Calculated properties

With rev-vdW-DF2, we obtain for HfSnO4 (C2/m) a calculated VBM–CBM gap of 2.74 eV.
With MS-PBEl, we obtain for the (1 1 0) Au2GdIn surface (Fm-3m, #225) (4.9 Å film) a calculated VBM–CBM gap of 0.00 eV.
With hybrid DFT (HSE06), we obtain for Ca2P3Pd2Pt2 (I-4m2, #119) a calculated VBM–CBM gap of 0.00 eV.
With hybrid DFT (HSE06), we obtain for the (11-20) ordered Hg0.25Zn0.75S surface (P3m1, #156) (7.7 Å film) a calculated VBM–CBM gap of 2.88 eV.